First-principles data

At the r²SCAN+rVV10 level, non-crystalline Hf0.68Ti0.17Si0.15O2 (remark: a learned potential made the glass) shows a density of 7.530 g/cm³, a Young's modulus of 133.264 GPa, a mean coordination of the cations of 5.945, a mean bond length of 2.033 Å and a formation energy of -3.524 eV/atom. At the r²SCAN+rVV10 level, FeGa2Te5 in Pmma, #51 shows a density of 5.90 g/cm³, an energy above competing phases of 68 meV/atom, a cohesive energy of 3.15 eV/atom and a states at Fermi level of 0.17 per eV per atom. According to r²SCAN, N4Si2Ti in P-3m1, #164 has a density of 3.64 g/cm³ and a cohesive energy of 6.06 eV/atom. According to r²SCAN, C3Hf3NSc in I4mm, #107 has a density of 10.68 g/cm³, a cohesive energy of 7.62 eV/atom and a states at Fermi level of 0.10 per eV per atom. According to r²SCAN, Co3Ge4La2Ru in P-4m2, #115 has a density of 7.96 g/cm³, an energy above competing phases of 12 meV/atom, a cohesive energy of 4.96 eV/atom and a states at Fermi level of 0.56 per eV per atom. At the r²SCAN level, Mn4CuTe8 in F-43m shows a density of 6.233 g/cm³, a mean distance to the nearest neighbour of 2.650 Å, a lattice constant a of 11.16 Å and a mean distance from the Mn site to its 6 nearest neighbours of 2.745 Å. According to r²SCAN+U, CaFe8In4V2O24 in C2 has a density of 4.84 g/cm³ and an energy above competing phases of 227 meV/atom. At the r²SCAN+rVV10 level, non-crystalline Al0.91Mg0.09O1.455 (remark: a learned potential made the glass) shows a density of 3.17 g/cm³. According to LDA, ordered SnSb0.5As1.5 in Immm, #71 has a density of 7.02 g/cm³, an energy above competing phases of 22 meV/atom and a states at Fermi level of 0.44 per eV per atom. At the MS2 level, Au8Sr3 in Immm, #71 shows a density of 11.97 g/cm³ and a states at Fermi level of 0.33 per eV per atom. At the r²SCAN+rVV10 level, non-crystalline Ge0.18Sb0.45Se0.06S0.31 (remark: a learned potential made the glass) shows a density of 4.786 g/cm³, a Young's modulus of 26.731 GPa, a mean coordination of 2.833, a mean bond length of 2.589 Å and a formation energy of -0.070 eV/atom. At the r²SCAN+D4 level, Al5BiSi2Te4 in C2/m, #12 shows a density of 4.24 g/cm³ and an energy above competing phases of 54 meV/atom. At the r²SCAN level, FeIr3Ta2 in Cmmm, #65 shows a density of 18.84 g/cm³, a mean distance to the nearest neighbour of 2.665 Å, a lattice constant a of 3.855 Å, a lattice constant b of 11.91 Å, a lattice constant c of 3.818 Å and a mean distance from the Ta site to its 12 nearest neighbours of 2.773 Å. According to r²SCAN, Cu2Li2SiTe4 in Pnma, #62 has a density of 5.04 g/cm³, an energy above competing phases of 34 meV/atom and a cohesive energy of 3.20 eV/atom. At the r²SCAN level, O50P2W15 in R-3, #148 shows a density of 5.62 g/cm³, an energy above competing phases of 44 meV/atom and a cohesive energy of 6.27 eV/atom. According to r²SCAN, Cs2MgSb in R3m, #160 has a density of 3.00 g/cm³, an energy above competing phases of 113 meV/atom and a cohesive energy of 1.85 eV/atom. According to r²SCAN+rVV10, non-crystalline Zr0.33Hf0.27Y0.21Ti0.19O1.895 (remark: a learned potential made the glass) has a density of 6.29 g/cm³. According to r²SCAN, CdAs2 in P43212 has a density of 5.287 g/cm³, a mean distance to the nearest neighbour of 2.481 Å, a lattice constant a of 5.640 Å, a lattice constant c of 20.72 Å and a mean distance from the As site to its 2 nearest neighbours of 2.428 Å. In the lab, CdAs2 (tetragonal, I4122) shows a density of 5.64 g/cm³. According to r²SCAN, B4Co19Si8 in C2, #5 has a density of 7.51 g/cm³, an energy above competing phases of -7 meV/atom, a cohesive energy of 5.23 eV/atom and a states at Fermi level of 0.29 per eV per atom. According to PBEsol, InN2Ti in R-3m, #166 has a density of 7.15 g/cm³, an energy above competing phases of 376 meV/atom and a states at Fermi level of 0.52 per eV per atom. According to r²SCAN+U, CaMnNaO4 in Cmcm, #63 has a density of 3.18 g/cm³ and an energy above competing phases of 36 meV/atom. According to r²SCAN, ScY2Zr in Amm2, #38 has a density of 4.58 g/cm³. At the r²SCAN level, HfCo4Cu in F-43m shows a density of 10.5 g/cm³. According to r²SCAN, CsP2RbSn2 in P21/m, #11 has a density of 4.14 g/cm³, an energy above competing phases of 20 meV/atom and a cohesive energy of 2.88 eV/atom.